Calculations on CdMgS2 (R-3m) with r2SCAN meta-GGA yield a phonon contribution to the Helmholtz free energy (T = 50 K) of 33 meV per atom, a phonon contribution to the Helmholtz free energy (T = 100 K) of 30 meV per atom, a phonon contribution to the Helmholtz free energy (T = 200 K) of 13 meV per atom, a phonon contribution to the Helmholtz free energy (T = 298 K) of -15 meV per atom, a phonon contribution to the Helmholtz free energy (T = 600 K) of -143 meV per atom and a phonon contribution to the Helmholtz free energy (T = 1000 K) of -372 meV per atom.
With r2SCAN+U, we obtain for NiZnMg14O16 (P4/mmm) a phonon contribution to the Helmholtz free energy (T = 50 K) of 72 meV per atom, a phonon contribution to the Helmholtz free energy (T = 100 K) of 72 meV per atom, a phonon contribution to the Helmholtz free energy (T = 200 K) of 67 meV per atom, a phonon contribution to the Helmholtz free energy (T = 298 K) of 56 meV per atom, a phonon contribution to the Helmholtz free energy (T = 600 K) of -14 meV per atom and a phonon contribution to the Helmholtz free energy (T = 1000 K) of -162 meV per atom.
Calculations on Zn2TeSe (R3m) with r2SCAN+rVV10 yield a phonon contribution to the Helmholtz free energy (T = 50 K) of 25 meV per atom, a phonon contribution to the Helmholtz free energy (T = 100 K) of 20 meV per atom, a phonon contribution to the Helmholtz free energy (T = 200 K) of -4 meV per atom, a phonon contribution to the Helmholtz free energy (T = 298 K) of -38 meV per atom, a phonon contribution to the Helmholtz free energy (T = 600 K) of -188 meV per atom and a phonon contribution to the Helmholtz free energy (T = 1000 K) of -447 meV per atom.
Calculations on Bi4GeTe7 (P-3m1) with r2SCAN+rVV10 yield a phonon contribution to the Helmholtz free energy (T = 50 K) of 14 meV per atom, a phonon contribution to the Helmholtz free energy (T = 100 K) of 4 meV per atom, a phonon contribution to the Helmholtz free energy (T = 200 K) of -30 meV per atom, a phonon contribution to the Helmholtz free energy (T = 298 K) of -76 meV per atom, a phonon contribution to the Helmholtz free energy (T = 600 K) of -262 meV per atom and a phonon contribution to the Helmholtz free energy (T = 1000 K) of -570 meV per atom.
With r2SCAN+U, we obtain for β-NiB4O7 a phonon contribution to the Helmholtz free energy (T = 50 K) of 123 meV per atom, a phonon contribution to the Helmholtz free energy (T = 100 K) of 123 meV per atom, a phonon contribution to the Helmholtz free energy (T = 200 K) of 120 meV per atom, a phonon contribution to the Helmholtz free energy (T = 298 K) of 114 meV per atom, a phonon contribution to the Helmholtz free energy (T = 600 K) of 69 meV per atom and a phonon contribution to the Helmholtz free energy (T = 1000 K) of -37 meV per atom.
With r2SCAN meta-GGA, we obtain for La2O (P4/mmm) a phonon contribution to the Helmholtz free energy (T = 50 K) of 26 meV per atom, a phonon contribution to the Helmholtz free energy (T = 100 K) of 20 meV per atom, a phonon contribution to the Helmholtz free energy (T = 200 K) of -5 meV per atom, a phonon contribution to the Helmholtz free energy (T = 298 K) of -40 meV per atom, a phonon contribution to the Helmholtz free energy (T = 600 K) of -193 meV per atom and a phonon contribution to the Helmholtz free energy (T = 1000 K) of -455 meV per atom.
With r2SCAN meta-GGA, we obtain for InAuYb (P-62m) a phonon contribution to the Helmholtz free energy (T = 50 K) of 15 meV per atom, a phonon contribution to the Helmholtz free energy (T = 100 K) of 6 meV per atom, a phonon contribution to the Helmholtz free energy (T = 200 K) of -27 meV per atom, a phonon contribution to the Helmholtz free energy (T = 298 K) of -71 meV per atom, a phonon contribution to the Helmholtz free energy (T = 600 K) of -253 meV per atom and a phonon contribution to the Helmholtz free energy (T = 1000 K) of -554 meV per atom.
Calculations on lanthanum oxide (R-3c) with r2SCAN meta-GGA yield a phonon contribution to the Helmholtz free energy (T = 50 K) of 45 meV per atom, a phonon contribution to the Helmholtz free energy (T = 100 K) of 42 meV per atom, a phonon contribution to the Helmholtz free energy (T = 200 K) of 29 meV per atom, a phonon contribution to the Helmholtz free energy (T = 298 K) of 5 meV per atom, a phonon contribution to the Helmholtz free energy (T = 600 K) of -106 meV per atom and a phonon contribution to the Helmholtz free energy (T = 1000 K) of -312 meV per atom.
With r2SCAN+rVV10, we obtain for RbMnP (P4/nmm) a phonon contribution to the Helmholtz free energy (T = 50 K) of 30 meV per atom, a phonon contribution to the Helmholtz free energy (T = 100 K) of 26 meV per atom, a phonon contribution to the Helmholtz free energy (T = 200 K) of 5 meV per atom, a phonon contribution to the Helmholtz free energy (T = 298 K) of -26 meV per atom, a phonon contribution to the Helmholtz free energy (T = 600 K) of -164 meV per atom and a phonon contribution to the Helmholtz free energy (T = 1000 K) of -407 meV per atom.
With r2SCAN meta-GGA, we obtain for Hf5BN4 (I4/m) a phonon contribution to the Helmholtz free energy (T = 50 K) of 61 meV per atom, a phonon contribution to the Helmholtz free energy (T = 100 K) of 59 meV per atom, a phonon contribution to the Helmholtz free energy (T = 200 K) of 48 meV per atom, a phonon contribution to the Helmholtz free energy (T = 298 K) of 29 meV per atom, a phonon contribution to the Helmholtz free energy (T = 600 K) of -66 meV per atom and a phonon contribution to the Helmholtz free energy (T = 1000 K) of -248 meV per atom.
With r2SCAN meta-GGA, we obtain for GeB3 (Imma) a phonon contribution to the Helmholtz free energy (T = 50 K) of 107 meV per atom, a phonon contribution to the Helmholtz free energy (T = 100 K) of 106 meV per atom, a phonon contribution to the Helmholtz free energy (T = 200 K) of 102 meV per atom, a phonon contribution to the Helmholtz free energy (T = 298 K) of 92 meV per atom, a phonon contribution to the Helmholtz free energy (T = 600 K) of 36 meV per atom and a phonon contribution to the Helmholtz free energy (T = 1000 K) of -87 meV per atom.